Calculated properties

formula; symmetry; functional; distance to the convex hull [meV/atom]; energy of cohesion [eV atom⁻¹]; DOS at the Fermi level [per eV per atom]; bare Sommerfeld coefficient [mJ/(mol K²)]; D_calc [g/cc]; energy of formation including the spin-orbit interaction [eV atom⁻¹]
LaAgSn; P-6m2; r²SCAN; 73; 4.00; 0.60; 4.26; 7.56; -0.651
NaPu2Te3; Immm; r²SCAN+rVV10; 0.0; 4.08; 0.95; 13.50; 7.62; -1.345